Computed values

Crystal; Symmetry; Method; Result
Na3UO4; I4/mmm; HSE06; maximum absolute local magnetic moment on U (atomic-sphere integration) 0.82 μB
francium iron fluoride (FrFe₂F₆); I4₁/amd, no. 141; HSE06; "maximum absolute local magnetic moment on Fe (atomic-sphere integration) 3.84 μB; maximum absolute local magnetic moment on F (atomic-sphere integration) 0.11 μB"
potassium uranium titanium oxide (KUTiO₅); C2/c, no. 15; HSE06; maximum absolute local magnetic moment on U (atomic-sphere integration) 0.88 μB
rubidium platinum oxide (RbPtO₂); Cmcm, no. 63; HSE06; "maximum absolute local magnetic moment on Pt (atomic-sphere integration) 0.33 μB; maximum absolute local magnetic moment on O (atomic-sphere integration) 0.24 μB"
zinc molybdenum oxide (ZnMo₂O₄); Fd3̄m, no. 227; HSE06; maximum absolute local magnetic moment on Mo (atomic-sphere integration) 1.65 μB
Fe5V(PO4)6; P1; HSE06; "maximum absolute local magnetic moment on Fe (atomic-sphere integration) 4.15 μB; maximum absolute local magnetic moment on V (atomic-sphere integration) 0.79 μB"
barium niobium molybdenum oxide (Ba₃Nb₂MoO₉); P3̄m1, no. 164; HSE06; "maximum absolute local magnetic moment on Mo (atomic-sphere integration) 1.49 μB; maximum absolute local magnetic moment on Nb (atomic-sphere integration) 0.14 μB"
francium palladium fluoride (Fr₂PdF₅); P4/mmm, no. 123; HSE06; maximum absolute local magnetic moment on Pd (atomic-sphere integration) 0.57 μB
CaCu3(P2O7)2; P21/c; HSE06; maximum absolute local magnetic moment on Cu (atomic-sphere integration) 0.81 μB
BaGeReO₆; P312, no. 149; HSE06; maximum absolute local magnetic moment on Re (atomic-sphere integration) 0.45 μB
Ca2Fe3O8; P-1; HSE06; maximum absolute local magnetic moment on Fe (atomic-sphere integration) 3.66 μB
Li2Fe(PO4)2; P-1; HSE06; "maximum absolute local magnetic moment on Fe (atomic-sphere integration) 4.13 μB; maximum absolute local magnetic moment on O (atomic-sphere integration) 0.36 μB"
YFe₂CmO₆; Pmc2₁, no. 26; HSE06; "maximum magnitude of the sphere-integrated Cm moment 6.39 μB; maximum absolute local magnetic moment on Fe (atomic-sphere integration) 3.98 μB"
CoPtGeAs; P3m1; HSE06; maximum absolute local magnetic moment on Co (atomic-sphere integration) 1.53 μB
CaPdIO6; P-31c; HSE06; maximum absolute local magnetic moment on Pd (atomic-sphere integration) 0.58 μB
Ag₅B₂F₁₂; P1̄, no. 2; HSE06; maximum absolute local magnetic moment on Ag (atomic-sphere integration) 0.57 μB
barium silver fluoride (BaAg₂F₆); P3̄1m, no. 162; HSE06; "maximum absolute local magnetic moment on Ag (atomic-sphere integration) 0.66 μB; maximum absolute local magnetic moment on F (atomic-sphere integration) 0.17 μB"
copper platinum fluoride (CuPtF₆); P1̄, no. 2; HSE06; maximum absolute local magnetic moment on Cu (atomic-sphere integration) 0.84 μB
francium technetium oxide (Fr₄TcO₅); I4, no. 79; HSE06; maximum absolute local magnetic moment on Tc (atomic-sphere integration) 0.46 μB
Tl3MoBr2Cl6; P-1; HSE06; maximum absolute local magnetic moment on Mo (atomic-sphere integration) 2.04 μB
titanium(III) sulfide; Cc, no. 9; HSE06; maximum absolute local magnetic moment on Ti (atomic-sphere integration) 0.50 μB
sodium strontium cerium bromide (NaSrCeBr₆); P3̄1c, no. 163; HSE06; maximum absolute local magnetic moment on Ce (atomic-sphere integration) 0.99 μB
cesium cerium selenide (CsCe₂Se₆); Immm, no. 71; HSE06; "maximum absolute local magnetic moment on Ce (atomic-sphere integration) 0.73 μB; maximum absolute local magnetic moment on Se (atomic-sphere integration) 0.11 μB"
K2HgUCl6; R3; HSE06; maximum absolute local magnetic moment on U (atomic-sphere integration) 1.87 μB